* As3InO6 (space group P-1), Ge incorporated on the As sublattice: the study of a defect (r²SCAN+rVV10, against HSE06's band edges) dopant E_form (mid-gap Fermi level) 1.04 eV